C18H17FO2S in P-1 / r2SCAN+rVV10 / splitting of the top two valence bands: 0.01 eV
HgCeCsBr6 in P312 / r2SCAN+rVV10 / absolute local spin moment on Ce including SOC: 1.00 μ_B / total spin magnetic moment with spin-orbit coupling: 0.99 μB per formula unit
mu-Co7Nb6, +1% uniaxial strain along [0001] / PBEsol / average lateral strain: -0.303 %
Ga3Ru4V in I4/mmm / r²SCAN / magnitude of CQ(Ru): 7.42 MHz / max. NQR freq. (Ru): 2.18 MHz
FeOCl in Pmmn / HSE06 / maximum magnitude of the atomic-sphere moment μ(Fe): 3.94 μ_B / maximum magnitude of the atomic-sphere moment μ(Cl): 0.18 μ_B / maximum magnitude of the atomic-sphere moment μ(O): 0.18 μ_B
Ga2Ir3Ac in P6/mmm / r²SCAN / spectral width of the hyperbolic region: 0.00 eV / C*: 2 / lightness in CIE L*a*b* colour space: 80 / CIELAB a*: 2 / CIE b*: 0.0 / plasma energy (minimum over polarisation directions): 3.58 eV
CrCo3Se4 in P-43m / r²SCAN / average net Bader charge per Co atom: 0.62 e / average net Bader charge per Cr atom: 0.98 e / average net Bader charge per Se atom: -0.71 e
Ir3Ni7 in C2/m / r²SCAN / product of resistivity and electron mean free path along the least favourable axis: 12.0 ×10⁻¹⁶ Ω m² / spin polarisation of the current: 17 %
PrSbO4 in P2_1/c, at 300 K / r²SCAN / third-order anharmonic force in classically sampled thermal configurations as a percent of the harmonic force: 14 / percent of heat-carrying phonon scattering due to four-phonon processes: 12 / Wigner coherence term as a percentage of total κL: 11
Ti3Zn5 in I4/mmm / r²SCAN / total magnetic moment per atom: 0.12 μB per atom
ZnMgTe2O8 in P2 / PBEsol / CBM effective mass: 0.27 m_e
amorphous 73.4HfO2-14.6Sc2O3-12Al2O3 (mol%) / r2SCAN+rVV10 (remark: a learned potential made the glass) / mass per unit volume: 7.26 g/cm^3
Al2Ni3Mo in P4/mmm / HSE06 / wavenumber of the lowest-lying optical phonon at the Brillouin zone centre (negative if imaginary): 129.4 cm⁻¹
Be2FrBO3F2 in R32 / PET-MAD-S 1.6+D3(BJ) (machine-learned potential) / wavenumber of the lowest-lying optical phonon at the Brillouin zone centre (negative if imaginary): 62.95 cm⁻¹
Fm-3m CaO(100) on I4/mmm CaO2(001) / r2SCAN+rVV10 / W_sep: 0.989 J/m² / minimum interfacial distance: 2.31 angstrom / interface dipole (ID): -0.953 eV
ThLi5O5 in C2/m / r²SCAN / E_f: -2.31 eV atom⁻¹
Pnma SrSnO3(010) on P4/nmm BiOI(001) / r2SCAN+rVV10 with HSE06 band edges / valence band offset Ev(film) − Ev(substrate): 0.787 eV / conduction band offset Ec(film) − Ec(substrate): 2.35 eV
C2/m Ni3Sn4(100)/R-3m B13C2(01-12) junction / r2SCAN+rVV10 / minimum interfacial distance: 1.97 angstrom
TaNb2SiGe5 in C2, +1.2% biaxial strain in the (001) plane / HSE06 / D(E) averaged from about 0.2 eV below to about 0.2 eV above EF: 0.311 states/eV per atom / total energy per atom referenced to zero strain: 5.128 meV/atom / average in-plane stress (σxx + σyy)/2 (tensile > 0): 4.261 GPa
Ge3SnSe2Te2 in P4mm, +0.8% uniaxial strain along [110] / r²SCAN / cell volume per atom: 26.7 Å3/atom
SiPN3 in Cc / r2SCAN shifted to the HSE06 gap / photon energy hν at the 1 per micron onset of direct absorption: 5.58 eV / calculated energy difference ΔE (absorption onset minus band gap): 0.18 eV / photon energy hν at the 10 per micron onset of direct absorption: 6.43 eV / α at 589 nm (direct transitions only): 0.00 per μm / ideal PCE at 0.5 μm absorber thickness (direct transitions only): 0.0 %
CdMgO2 in R3m / PBEsol+D3(BJ) / CBM effective mass: 0.19 m_e
InPb2O3F in P4/nmm / HISS / cell volume per atom: 15.9 Å3/atom
SnIn2GeP4 in Fmm2, -1.5% biaxial strain in the (001) plane / PBEsol / D(E) averaged from about 0.2 eV below to about 0.2 eV above EF: 0.124 states/eV per atom / total energy per atom referenced to zero strain: 3.136 meV/atom / average in-plane stress (σxx + σyy)/2 (tensile > 0): -1.382 GPa